First-principles data

Calculations on Sr2CoNbO6 [Fm-3m, no. 225] with r²SCAN+U yield a bulk modulus of 188 GPa.
With r²SCAN, we obtain for TlV5Se8 [Cm, no. 8] a second-order elastic constant C44 of 35.6 GPa, a second-order elastic constant C55 of 29.0 GPa, a second-order elastic constant C66 of 31.2 GPa, a second-order elastic constant C15 of 2.2 GPa, a second-order elastic constant C25 of 5.5 GPa and a second-order elastic constant C35 of 8.6 GPa.
As measured, ZnBr2 (I41/acd) has a formation enthalpy of -327.8 kJ/mol (298 K). With B3LYP, we obtain for ZnBr2 [I4_1/acd, no. 142] (remark: it relaxed far from the starting structure) a formation energy per atom of -1.11 eV atom⁻¹.
Calculations on KNaP3 [Fmmm, no. 69] with r²SCAN yield an average volume per atom of 24.6 Å³ per atom.
Calculations on Mg3Mn2Si4O14 [C2/c, no. 15] with HSE yield a max abs(m) in Mn atomic spheres of 3.31 μ_B.
With r²SCAN, we obtain for CaFeAsF [P4/nmm, no. 129] (T/K = 300) a κL along a in a single 100 nm grain of 6.4 W/m-K, a b-axis lattice thermal conductivity of a single 100 nm grain of 6.4 W/m-K and a lattice thermal conductivity along the c axis within a single 100 nm grain of 2.2 W/m-K.
With r²SCAN, we obtain for Nb10Co2Pt3 [Pmn21] a mass density of 11.00 g/cm³, a signed distance to the hull of all other phases (positive above) of 27 meV/atom, an atomisation energy per atom of 6.41 eV atom⁻¹ and a density of states at the Fermi level of 0.81 per eV per atom.
Calculations on Y2Cu6Al [P-3m1, no. 164] with r²SCAN yield a principal component of the electric field gradient at the aluminum site of 0.61 ×10²¹ V/m², a ηQ(Al) of 0.00, a magnitude of e²qQ/h at the Al site of 2.18 MHz and a max. NQR freq. (Al) of 0.653 MHz.